compound, symmetry, system, functional, remark, result
Y₂TaNbO₈, "P2/c, no. 13", 2 + 2 superlattice, DFT (PBEsol), -, median optical transition energy 8.161 eV
Sr₂Ca₂AsBiO, "I4mm, no. 107", -1.5% biaxial strain in the (110) plane, DFT (PBEsol), -, median optical transition energy 3.474 eV; energy relative to the unstrained structure 4.586 meV atom⁻¹; direction-averaged in-plane stress σ_ip (positive for tension) -1.837 GPa
BiSeBr, "P2₁/m, no. 11", -, HSE06+BSE, -, median optical transition energy 3.810 eV
cubic perovskite BaTiO₃, -, -, HSE06 hybrid DFT, -, median optical transition energy 8.686 eV
WAlO4, C2/m, -, DFT (PBEsol), doubtful: two programs disagree under PBEsol, median optical transition energy 5.220 eV
Sc2VAsO8, Amm2, +1.5% biaxial strain in the (001) plane, DFT (PBEsol), -, median optical transition energy 6.902 eV; energy relative to the unstrained structure 2.984 meV atom⁻¹; direction-averaged in-plane stress σ_ip (positive for tension) 2.638 GPa
SiGeO₄, "I4̄, no. 82", -, mBJ, -, median optical transition energy 15.70 eV